MgCuP (P-62m) by r²SCAN → onset of interband transitions 1.49 eV, opaque-surface solar absorptance α_sol 58 %, daylight transmission at 10 nm thickness 26 %, hyperbolic spectral bandwidth Δ(ħω) 0.00 eV, interband ε2 averaged over 800–2500 nm 0.40
hafnium tin selenide HfSnSe4 (#10) by r²SCAN+rVV10 → onset of interband transitions 0.82 eV, opaque-surface solar absorptance α_sol 68 %, daylight transmission at 10 nm thickness 47 %, hyperbolic spectral bandwidth Δ(ħω) 0.00 eV, interband ε2 averaged over 800–2500 nm 2.3
molybdenum digermanide (#180) by r²SCAN → onset of interband transitions 0.39 eV, opaque-surface solar absorptance α_sol 44 %, daylight transmission at 10 nm thickness 13 %, hyperbolic spectral bandwidth Δ(ħω) 0.00 eV, interband ε2 averaged over 800–2500 nm 21